{"formula": "Ta3LuB6", "sg": "Amm2", "xc": "GGA-PBE", "volume of the unit cell [Å³]": 209.8, "number of formula units Z": 2}
{"formula": "Al4PAs2Sb", "sg": "P-4m2", "xc": "TPSS", "volume of the unit cell [Å³]": 192.6, "number of formula units Z": 1}
{"formula": "MoW5N6", "sg": "P-6m2", "xc": "GGA-PBEsol", "volume of the unit cell [Å³]": 120.9, "number of formula units Z": 1}
{"formula": "In", "sg": "R-3m", "xc": "GGA-PBEsol", "volume of the unit cell (hexagonal axes, 9 atoms) [Å³]": 230.7, "volume per atom [Å³]": 25.63}
{"formula": "HfSi5N8", "sg": "Pm", "xc": "GGA-PBEsol", "volume of the unit cell [Å³]": 159.9, "number of atoms in the cell": 14, "volume per atom [Å³]": 11.42}
{"formula": "Al6B19O30N5", "sg": "R3m", "xc": "r²SCAN", "volume of the unit cell (hexagonal axes) [Å³]": 1386, "number of formula units Z": 3, "volume per atom [Å³]": 7.700}
{"formula": "Ir", "xc": "DFT-LDA", "volume of the unit cell [Å³]": 55.42, "number of atoms in the cell": 4}
{"formula": "cubic TiS2", "sg": "Fd-3m", "xc": "PET-OMAD-S+D3(BJ) (machine-learned potential)", "volume of the unit cell (48 atoms) [Å³]": 831.1}
{"formula": "Au2Se", "sg": "Cmcm", "xc": "r²SCAN", "volume of the unit cell [Å³]": 283.8, "number of formula units Z": 4, "volume per atom [Å³]": 23.65}
{"formula": "AlGa5InP7", "sg": "R3m", "xc": "GGA-PBEsol", "volume of the unit cell (hexagonal axes) [Å³]": 876.9, "number of atoms in the cell": 42}
{"formula": "Co6Mn5Ge", "sg": "Immm", "xc": "PET-OMat-S (machine-learned potential)", "volume of the unit cell [Å³]": 277.2, "number of atoms in the cell": 24}
{"formula": "NbF5", "sg": "C2/m", "xc": "SCAN", "volume of the unit cell (Z = 8) [Å³]": 668.6, "volume per atom [Å³]": 13.93}
{"formula": "enargite-type Cu3PSe4", "xc": "AM05", "volume of the unit cell [Å³]": 332.6, "number of atoms in the cell": 16}
{"formula": "SrPdSe", "sg": "Cmcm", "xc": "r²SCAN", "volume of the unit cell [Å³]": 294.4, "number of formula units Z": 4, "volume per atom [Å³]": 24.53}
{"formula": "Al2ZnSe4", "sg": "P-42m", "xc": "PET-OMAD-S (machine-learned potential)", "volume of the unit cell (Z = 1) [Å³]": 163.5}
{"formula": "Ca2InBiN", "sg": "P4/mmm", "xc": "r²SCAN", "volume of the unit cell (Z = 1) [Å³]": 114.0}
{"formula": "NiFeIn2O6", "sg": "C2/c", "xc": "PBE+U", "volume of the unit cell [Å³]": 452.0, "number of atoms in the cell": 40}
{"formula": "Na4P2Se6", "sg": "Cmce", "xc": "r2SCAN+rVV10", "volume of the unit cell [Å³]": 1226, "number of atoms in the cell": 48}
{"formula": "Li2GeO3", "sg": "Cmc21", "xc": "optB88-vdW", "volume of the unit cell (Z = 4) [Å³]": 258.2, "volume per atom [Å³]": 10.76}
{"formula": "In7Pd5", "sg": "I4mm", "xc": "HSE", "volume of the unit cell (24 atoms) [Å³]": 493.0, "volume per atom [Å³]": 20.54}
{"formula": "AlAg2Sc", "sg": "Fm-3m", "xc": "GGA-PBEsol", "volume of the unit cell (16 atoms) [Å³]": 275.8}
{"formula": "ScCsSTe", "sg": "R3m", "xc": "PET-OMat-S (machine-learned potential)", "volume of the unit cell (hexagonal axes) [Å³]": 372.3, "number of formula units Z": 3, "volume per atom [Å³]": 31.02}
{"formula": "Mn3Na2AsO8", "sg": "R-3m", "xc": "PBE+U", "volume of the unit cell (hexagonal axes, 42 atoms) [Å³]": 499.4, "volume per atom [Å³]": 11.89}
{"formula": "B2CS", "sg": "I-42d", "xc": "r2SCAN+rVV10", "volume of the unit cell (16 atoms) [Å³]": 140.7}